First-principles data

crystal, symmetry, system, functional, remark, result, expt.
Sr2ZnHfSe5, Cmc21, -, r²SCAN+rVV10 shifted to the HSE06 gap, -, static refractive index n(0) 2.62; high-frequency relative permittivity 6.87; index of refraction n for 589 nm light 2.87; long-wavelength Δn 0.137; 589 nm birefringence 0.182; direct optical absorption onset E_onset at 1 μm⁻¹ 1.83 eV, -
ZrTiCo2, P4/mmm, -, r2SCAN, -, V_zz(Zr) -2.52 ×10²¹ V/m²; asymmetry parameter η of the Zr EFG tensor 0.00; Zr quadrupolar coupling magnitude 10.7 MHz; Zr NQR frequency ν_NQR (highest line) 3.22 MHz; V_zz(Ti) 0.51 ×10²¹ V/m²; asymmetry parameter η of the Ti EFG tensor 0.00, -
K4Sn3Se8, Ccce, -, r²SCAN+rVV10, -, electron DOS mass m_de 0.51 m_e; effective DOS N_c (T = 300 K) 9e+18 cm⁻³; energy separation between the two lowest conduction bands 0.14 eV; m_h* 2.7 m_e; hole DOS mass m_dh 4.2 m_e; valence-band effective DOS at room temperature 2.2e+20 cm⁻³, -
Sr6SnO8, Fm-3m, -, r²SCAN shifted to the HSE06 gap, -, static refractive index n(0) 1.79; high-frequency relative permittivity 3.21; index of refraction n for 589 nm light 1.82; Abbe coefficient 34; direct optical absorption onset E_onset at 1 μm⁻¹ 4.06 eV; theoretical blueshift of the absorption onset from the bandgap 0.10 eV, -
ZnTe(110) deposited on GaSb(110), -, -, r²SCAN+rVV10 with HSE06 band edges, -, barrier height for holes going from the film to the substrate -0.77 eV, "the interface of GaSb with ZnTe: valence band offset = 0.34 eV (in size, crystalline ZnTe on GaSb(110), photoemission)"
Pb4GeTe5, I4, "(110) surface, 14.2 Å film", HSE06, -, theoretical band-gap energy 1.59 eV, -
Ba2AlGeP, P21/m, -, r²SCAN+rVV10, -, energy separation between the two highest valence bands 0.37 eV, -
ZrNi4Ag, F-43m, "(100) surface, terminated by half a layer of Ag over 2 Ni", r2SCAN, -, Δz of surface Ag (positive away from the slab center) -0.10 angstrom, -
BaSn3O4, P-3m1, -, HSE06, -, theoretical band-gap energy 1.98 eV, -
YbPt2Si2, I4/mmm, -, r2SCAN, doubtful, minimum optical phonon frequency ω_min at the Γ point (imaginary modes negative) 62.66 cm-1, -
HfTiPt2Se8, -, "point defect Al_Pt (site 1 of 2) in a sheet, 1 in 4", LDA, doubtful, electron work function 5.72 eV, -
Cd2Ga2O5, R3m, -, r2SCAN, -, mass density 6.55 g/cm³; energy above the lowest-energy combination of other phases 176 meV per atom; cohesive energy (E_coh) 4.00 eV atom⁻¹, -
CaAlSi, I41md, -, PBEsol, -, elastic stiffness c33 161.8 GPa; elastic stiffness c44 42.92 GPa; isotropic Poisson ratio (VRH) 0.217; polycrystalline longitudinal elastic wave velocity v_l 7.111 km s⁻¹; S-wave velocity of the polycrystalline material 4.275 km s⁻¹; Debye temperature Θ_D from the average sound velocity 506.2 K, -
CrVMoO7, P-1, -, r²SCAN+U, -, u_rms(Mo) along a at 298 K 0.085 angstrom; rms displacement of Mo along the b axis at 298 K 0.095 angstrom; r.m.s. amplitude of thermal vibration of Mo along the c-axis at T = 298 K 0.071 angstrom; u_rms(O) along a at 298 K 0.117 angstrom; rms displacement of O along the b axis at 298 K 0.117 angstrom; r.m.s. amplitude of thermal vibration of O along the c-axis at T = 298 K 0.114 angstrom, -
Zr2Co2In, P4/mbm, Mn in dilute solid solution, r2SCAN, it replaces Co, dissolution energy at saturation 0.90 eV; volume change of the host lattice 4.9 Å³ per solute atom; impurity moment μ_imp 3.4 Bohr magnetons, -
Sr4Nb2O9, Immm, -, r2SCAN, -, electron DOS mass m_de 1.2 m_e; effective DOS N_c (T = 300 K) 3.4e+19 cm⁻³; energy separation between the two lowest conduction bands 0.04 eV; m_h* 3.3 m_e; hole DOS mass m_dh 8.0 m_e; valence-band effective DOS at room temperature 5.7e+20 cm⁻³, -
orthorhombic Bi2SiO5, Cmc21, "point defect F_O, site 8b at 0.25 0.49 0.22, in the growth that favours it most", r²SCAN with HSE06 band edges, -, formation energy at the VBM for charge state +1 -1.97 eV; formation energy at the VBM for charge state 0 1.62 eV; formation energy at the VBM for charge state -1 5.32 eV, -
perovskite ZnGeO3, Pnma, -, HISS, -, HISS-predicted energy gap 5.12 eV; theoretical HISS minimum direct gap minus fundamental gap 0.00 eV, -
Y3AgIn, Cmcm, -, r2SCAN, -, resistivity–mean free path product along the worst axis 166 ×10⁻¹⁶ Ω m², -
LaSb2O4Cl, P4/mmm, -, mBJ, -, "theoretical direct gap E_g,dir 2.328 eV", -
YNiBi2, P4/nmm, -, r2SCAN, -, partial DOS of Y 4d states at E_F per eV and Y atom 0.52; partial DOS of Ni 3d states at E_F per eV and Ni atom 0.71; partial DOS of Bi 6s states at E_F per eV and Bi atom 0.024; partial DOS of Bi 6p states at E_F per eV and Bi atom 0.40, -
BaSnO3–La0.5Bi0.5Al0.25Sc0.75O3 heterointerface (substrate: NdScO3(001)), -, -, a dielectric-dependent hybrid + spin-orbit coupling, -, barrier height for holes going from the first layer to the second layer -1.207 eV; theoretical energy gap of the first layer 3.632 eV; theoretical energy gap of the second layer 4.149 eV, -
Ti2Pt2GaSb, I-42d, -, r2SCAN, -, Bader volume averaged over Ti sites 10.8 Å3; Bader volume averaged over Pt sites 25.9 Å3; Bader volume averaged over Ga sites 16.0 Å3; Bader volume averaged over Sb sites 23.2 Å3, -
amorphous In2O3, -, "Pt on In's site, mean over sites", HSE06, this method missed its lab check; a learned potential made the glass, E_vert(0→+1) referenced to the valence band maximum 0.70 eV; vertical (Franck–Condon) 0 → +1 transition level below the CBM 1.42 eV; E_vert(-1→0) referenced to the valence band maximum 0.92 eV; vertical (Franck–Condon) -1 → 0 transition level below the CBM 1.20 eV, -